Calculated properties

- IrPd2Zn8 in Immm: DFT (r2SCAN) states at Fermi level with spin-orbit coupling 0.29 per eV per atom